Zr₄AuIn₃ [No. 123], Hf incorporated on the Zr sublattice (next to 8 In and 4 Zr), 1 in every 16 substituted by r2SCAN+SOC => density of states N(E) averaged over approximately EF ± 0.4 eV 0.625 states/eV per atom
Ca₃PdGa₃Ge₂ [No. 157], Al incorporated on the Ge sublattice, 1 in every 6 substituted by optB88-vdW => density of states N(E) averaged over approximately EF ± 0.4 eV 0.390 states/eV per atom